Within r²SCAN, La2Co4Ge3Sb (P4mm) is found to have a conventional cell volume (Z = 1) of 181.8 Å³ and a volume per atom of 18.18 Å³.
Within CHGNet 0.3.0 (machine-learned potential), PbGe (F-43m) is found to have a conventional cell volume of 273.0 Å³, a number of atoms in the cell of 8 and a volume per atom of 34.12 Å³.
Within r²SCAN, AsBInSb (No. 156) is found to have a conventional cell volume (Z = 1) of 91.91 Å³.
Ruddlesden–Popper Cr₃O₁₀Sr₄ was studied in r²SCAN, where its conventional cell volume equals 402.2 Å³ and its number of atoms in the cell equals 34.
TlB6 (Pm-3m) was studied in r²SCAN, where its conventional cell volume equals 76.30 Å³ and its number of formula units Z equals 1.
Within r²SCAN, BBaHO₂ (No. 14) is found to have a conventional cell volume (20 atoms) of 281.0 Å³.
La3ZnO (Imma) was studied in r²SCAN, where its conventional cell volume equals 504.2 Å³ and its number of formula units Z equals 4.
Within r²SCAN, Cs2PbO3 (Cmcm) is found to have a conventional cell volume (Z = 4) of 543.4 Å³.
Al₅InN₄P₂ (No. 146) was studied in PET-OMat-S (machine-learned potential), where its conventional cell volume (hexagonal axes, 36 atoms) equals 552.3 Å³ and its volume per atom equals 15.34 Å³.
BInN₂ (No. 156) was studied in PW91, where its conventional cell volume (4 atoms) equals 42.68 Å³.
N₃Nb₂Ta (No. 12) was studied in PET-OMAD-S (machine-learned potential), where its conventional cell volume equals 252.3 Å³, its number of atoms in the cell equals 24 and its volume per atom equals 10.51 Å³.
InSbSe (No. 8) was studied in r²SCAN+rVV10, where its conventional cell volume (12 atoms) equals 353.6 Å³.
Within r²SCAN, Cd₄Se₃Te (No. 121) is found to have a conventional cell volume of 484.6 Å³ and a number of formula units Z of 2.
Within GGA-PBEsol, GeSi₂Sn (No. 42) is found to have a conventional cell volume of 403.7 Å³ and a number of formula units Z of 4.
Within MACE-MPA-0 (machine-learned potential), NaO₂Tl (No. 141) is found to have a conventional cell volume of 224.5 Å³ and a number of atoms in the cell of 16.
GeS₅ (No. 1) was studied in r²SCAN+rVV10, where its conventional cell volume (12 atoms) equals 309.4 Å³.